| crystal | symmetry | system | functional | remark | a-axis κ$_{ph}$ within one 100 nm crystallite [W/mK] | b-axis κ$_{ph}$ within one 100 nm crystallite [W/mK] | phonon thermal conductivity in the c direction inside one 100 nm grain [W/mK] |
|---|---|---|---|---|---|---|---|
| CaCuO$_2$ | Cmcm, #63 | at 600 K | r2SCAN | - | 2.3 | 2.8 | 4.3 |
| ZnSiAsP | Cc, #9 | at 300 K | r2SCAN | - | 7.1 | 6.4 | 6.9 |
| CrHfTaO$_6$ | P4$_2$nm, #102 | at 300 K | r2SCAN+U | - | 6.6 | 6.6 | 6.0 |
| Sr$_2$ZnAsP | Cmc2$_1$, #36 | at 300 K | r2SCAN+rVV10 | - | 1.9 | 0.71 | 1.2 |
| GeSi2S6 | C2/c | at 300 K | r2SCAN | - | 2.3 | 2.1 | 1.8 |
| SrRuSbO$_6$ | P312, #149 | at 600 K | r2SCAN | - | 3.9 | 3.9 | 1.7 |
| EuH2 | Pnma | at 300 K | r2SCAN | - | 5.1 | 6.2 | 5.3 |
| Mg$_3$MoN$_4$ | C2/m, #12 | at 600 K | r2SCAN | - | 6.6 | 4.8 | 5.0 |
| BaP$_4$Te$_2$ | Pnma, #62 | at 600 K | r2SCAN+rVV10 | - | 0.46 | 2.2 | 0.41 |
| InAlSeS$_2$ | Cmc2$_1$, #36 | at 600 K | r2SCAN+rVV10 | - | 2.4 | 0.39 | 1.9 |
| La2TeF4 | R-3m | at 600 K | r2SCAN | - | 1.5 | 1.5 | 1.1 |
| Ti$_6$O | P$\bar{3}$1m, #162 | at 600 K | r2SCAN | metallic, and in good metals electrons carry most of the heat; by r2SCAN, their part is 11 W/(m K) at 300 K; the lattice part leaves out scattering by electrons, so may be too high | 5.8 | 5.8 | 6.8 |
| fergusonite-type NdTaO$_4$ | - | at 600 K | r2SCAN | - | 2.4 | 1.8 | 2.5 |